Simulation summary

According to r2SCAN+rVV10, ZnSrCl4 [I4_1/a] has a conventional cell volume of 597.1 Å³ and a number of formula units Z of 4.
According to r2SCAN, Zn11Y [I4_1/amd] has a unit cell volume (Z = 4) of 729.6 Å³ and a volume per atom of 15.20 Å³.
According to HSE06, Sn4Cu2Pd [R-3m] has a unit cell volume (hexagonal axes) of 431.9 Å³ and a number of formula units Z of 3.
According to r2SCAN, orthorhombic heptachromium tricarbide has a unit cell volume of 371.2 Å³ and a number of formula units Z of 4.
At the LDA level, ordered Zr0.5Ti0.5Cl4 [P2] shows a unit cell volume of 233.1 Å³ and a number of atoms in the cell of 10.
According to MACE-MPA-0 (machine-learned potential), 4H-germanium carbide [P6_3mc] has a cell volume V of 99.08 Å³ and a number of formula units Z of 4.
At the PBEsol level, CuIr [R-3m] shows a cell volume (hexagonal axes, Z = 3) of 77.94 Å³.
At the vdW-DF3-opt2 level, Ru2Mn2YLaP4 [C222] shows a unit cell volume of 312.9 Å³ and a number of formula units Z of 2.
At the r2SCAN level, Ni4Sr4SbAs3N2 [P1] shows a unit cell volume of 274.5 Å³ and a number of atoms in the cell of 14.
According to SevenNet-l3i5 (machine-learned potential), ZrLi2CaS4 [Pc] has a unit cell volume (16 atoms) of 318.5 Å³.
At the HSE06 level, Hf2S [P63/mmc] shows a unit cell volume (Z = 2) of 116.3 Å³.
At the r2SCAN level, Co4Si [P-1] shows a unit cell volume of 212.8 Å³, a number of formula units Z of 4 and a volume per atom of 10.64 Å³.
At the BEEF-vdW level, AcRbSeTe [R3m] shows a cell volume (hexagonal axes) of 495.0 Å³ and a number of formula units Z of 3.
According to MACE-MPA-0 (machine-learned potential), Ag3CuBa2O4 [C2/m] has a cell volume V of 380.8 Å³, a number of formula units Z of 2 and a volume per atom of 19.04 Å³.
According to PBEsol, Cu2Ba [P6/mmm] has a unit cell volume of 70.21 Å³, a number of formula units Z of 1 and a volume per atom of 23.40 Å³.
According to PBEsol, nickel(II) selenide [P4_2/mnm] has a volume of the unit cell of 147.0 Å³, a number of formula units Z of 4 and a volume per atom of 18.37 Å³.